Simulation summary

When rocksalt NaBr is calculated with GGA-PBEsol, the unit cell volume (8 atoms) is 207.0 Å³.
We ran GGA-PBE on zincblende SiGe and found that its volume of the unit cell (8 atoms) is 175.6 Å³.
We ran HSEsol on tetragonal BaMoO$_{4}$ and found that its cell volume (Z = 4) is 389.0 Å³.
We ran r2SCAN+rVV10 on H4B2O4 (P21/c) and found that its volume of the unit cell is 335.2 Å³, its number of atoms in the cell is 40 and its volume per atom is 8.380 Å³.
When Ca3Ta2S8 (P21/c) is calculated with r²SCAN, the conventional cell volume (Z = 2) is 730.6 Å³ and the volume per atom is 28.10 Å³.
We ran SevenNet-l3i5 (machine-learned potential) on Co$_{2}$Ni$_{3}$Si$_{10}$ (Immm) and found that its unit cell volume (30 atoms) is 390.8 Å³.
We ran GGA-PBEsol on Sc$_{2}$AgCuCl$_{8}$ (P$\bar{4}$) and found that its volume of the conventional unit cell (12 atoms) is 329.0 Å³.
When MoSnS$_{4}$ (P$\bar{6}$m2) is calculated with LDA, the cell volume (Z = 1) is 112.3 Å³.
When Zn2Ge2Sb3P (C2) is calculated with GGA-PBEsol, the cell volume is 411.2 Å³ and the number of formula units Z is 2.
When YGa$_{2}$AlN$_{4}$ (Pm) is calculated with PET-OMat-S (machine-learned potential), the volume of the unit cell is 103.9 Å³ and the number of atoms in the cell is 8.
When CaBeO$_{2}$ (I$\bar{4}$2d) is calculated with r²SCAN, the unit cell volume is 161.6 Å³ and the number of atoms in the cell is 16.
When Ag$_{3}$Cu (R$\bar{3}$m) is calculated with r2SCAN+D3(BJ)-ATM, the cell volume (hexagonal axes, Z = 6) is 377.8 Å³.